Computed values

Formula & Symmetry & Case & Theory & Remark & Result \\
\hline
PdGeSeS$_{2}$ & #12 & F$_{\mathrm{Se}}$ center & r²SCAN+rVV10 with HSE06 band edges & - & spectral width of the emission at T = 300 K (h⁺ capture, initial q = 0) 0.24 eV \\
monoclinic gallium oxide & - & N$_{\mathrm{O}}$ center, crystallographic site 4i, (x, y, z) = (0.5, 0, 0.76) & HSE06 hybrid DFT & - & spectral width of the emission at T = 300 K (h⁺ capture, initial q = -1) 0.66 eV \\
clinoenstatite (MgSiO3) & P21/c & Si on Mg's site, site 4e at 0.24 0.01 0.46 & DD-RSH-CAM & further charges may be stable & spectral width of the emission at T = 300 K (h⁺ capture, initial q = +1) 1.07 eV \\
WMoSe4 & P-6m2 & Re on Mo's site & r²SCAN+rVV10 with HSE06 band edges & - & spectral width of the emission at T = 300 K (h⁺ capture, initial q = 0) 0.23 eV \\
3C-gallium phosphide & - & P$_{\mathrm{Ga}}$ center & r²SCAN with HSE06 band edges & - & spectral width of the emission at T = 300 K (h⁺ capture, initial q = 0) 0.29 eV \\
Na$_{2}$BeB$_{2}$O$_{5}$ & #15 & v$_{\mathrm{Na}}$ center & r²SCAN with HSE06 band edges & further charges may be stable & full width at half maximum of the emission band at 300 K for electron capture at charge 0 0.97 eV \\
MgNb2O6 & Pbcn & F on O's site, site 8d at 0.08 0.12 0.59 & r²SCAN with HSE06 band edges & - & spectral width of the emission at T = 300 K (h⁺ capture, initial q = 0) 0.66 eV \\
Li$_{2}$ScIO$_{6}$ & #146 & C$_{\mathrm{O}}$ center, site multiplicity 9, Wyckoff letter b, coordinates 0.01, 0.38, 0.45 & r²SCAN with HSE06 band edges & further charges may be stable & spectral width of the emission at T = 300 K (h⁺ capture, initial q = +1) 0.82 eV \\
delta-germanium disulfide & - & Ga$_{\mathrm{Ge}}$ center & r²SCAN+rVV10 with HSE06 band edges & further charges may be stable & full width at half maximum of the emission band at 300 K for electron capture at charge 0 0.42 eV \\
GaAl$_{3}$N$_{4}$ & #31 & Fe$_{\mathrm{Ga}}$ center & r²SCAN with HSE06 band edges & - & spectral width of the emission at T = 300 K (h⁺ capture, initial q = -1) 0.56 eV \\
wurtz-stannite Cu$_{2}$MgSiS$_{4}$ & - & P$_{\mathrm{Si}}$ center & r²SCAN with HSE06 band edges & - & spectral width of the emission at T = 300 K (h⁺ capture, initial q = 0) 0.39 eV \\
type-II clathrate Ge & Fd-3m & In on Ge's site, site 96g at 0.07 0.07 0.37 & r²SCAN with HSE06 band edges & - & full width at half maximum of the emission band at 300 K for electron capture at charge 0 0.17 eV \\
La3AgSiS7 & P63 & P on Si's site & r²SCAN with HSE06 band edges & further charges may be stable & spectral width of the emission at T = 300 K (h⁺ capture, initial q = -3) 0.45 eV \\
Bi$_{4}$Ta$_{2}$O$_{11}$ & #2 & N$_{\mathrm{O}}$ center, crystallographic site 2i, (x, y, z) = (0.09, 0.61, 0.12) & r²SCAN with HSE06 band edges & further charges may be stable & full width at half maximum of the emission band at 300 K for electron capture at charge 0 0.55 eV \\
BaSr$_{2}$GaO$_{4}$F & #140 & v$_{\mathrm{F}}$ center & r²SCAN with HSE06 band edges & - & spectral width of the emission at T = 300 K (h⁺ capture, initial q = 0) 0.58 eV \\
Mg$_{4}$ZrN$_{4}$ & #2 & C$_{\mathrm{N}}$ center, crystallographic site 2i, (x, y, z) = (0.5, 0.8, 0.9) & r²SCAN with HSE06 band edges & - & spectral width of the emission at T = 300 K (h⁺ capture, initial q = -1) 0.43 eV \\
AlV$_{3}$O$_{9}$ & #15 & Si$_{\mathrm{V}}$ center, 4e site (0, 0.49, 0.25) & r²SCAN with HSE06 band edges & further charges may be stable & full width at half maximum of the emission band at 300 K for electron capture at charge 0 0.61 eV \\
In$_{2}$Te$_{2}$Se & #9 & Te$_{\mathrm{i}}$ center & r²SCAN+rVV10 with HSE06 band edges & - & full width at half maximum of the emission band at 300 K for electron capture at charge +1 0.26 eV \\
15R-zinc sulfide & - & Cu$_{\mathrm{Zn}}$ center, Wyck. 3a, frac. coords. 0 0 0 & r²SCAN with HSE06 band edges & further charges may be stable & full width at half maximum of the emission band at 300 K for electron capture at charge 0 0.25 eV \\
Na3Cd2AsO6 & C2/m & As vacancy & r²SCAN with HSE06 band edges & - & full width at half maximum of the emission band at 300 K for electron capture at charge 0 0.47 eV \\
In$_{6}$TeO$_{12}$ & #148 & Sb$_{\mathrm{Te}}$ center & r²SCAN with HSE06 band edges & - & full width at half maximum of the emission band at 300 K for electron capture at charge 0 0.61 eV \\
RbSn2(PO4)3 & R-3 & Al on Sn's site, site 6c at 0 0 0.15 & r²SCAN with HSE06 band edges & further charges may be stable & full width at half maximum of the emission band at 300 K for electron capture at charge 0 0.89 eV \\
ferroelectric lithium tantalate & - & N$_{\mathrm{i}}$ center & r²SCAN with HSE06 band edges & - & full width at half maximum of the emission band at 300 K for electron capture at charge +3 0.88 eV \\
Ba4AgAuO6 & Cmcm & Ba on Au's site & r²SCAN with HSE06 band edges & further charges may be stable & full width at half maximum of the emission band at 300 K for electron capture at charge 0 0.39 eV \\